{"compound": "MgO₂", "space_group": "Pa3̄, No. 205", "method": "AMSET (on r²SCAN's bands)", "electron mobility in the photodiode [cm²/Vs]": 8.6, "photodiode hole mobility μh [cm²/Vs]": 4.4}